rhombohedral beryllium orthosilicate (Be$_{2}$SiO$_{4}$) in R$\bar{3}$, No. 148 by a learned potential, quasi-harmonic to first order, at constant pressure, on a structure that the potential relaxed and DFT didn't => C$_{p}$ at 300 K (MLIP) 94.5 J/(mol K) [measured: heat capacity 22.84 cal/(mol K) (phenacite, 298 K)]